[PBEsol+U] VGaF3 (space group Pm-3m): largest atomic spin magnetic moment = 2.726 μ_B